DFT (r2SCAN) run on VNi6Pt2 [C2/m] finished: average atomic basin volume of vanadium from Bader analysis = 8.7 Å³, average atomic basin volume of nickel from Bader analysis = 10.7 Å³, average atomic basin volume of platinum from Bader analysis = 17.0 Å³
r2SCAN+rVV10 run on CsRhP2S7 [#5] finished: nearest-neighbour P–S distance = 2.01 Å, nearest-neighbour Rh–S distance = 2.38 Å, nearest-neighbour Cs–S distance = 3.51 Å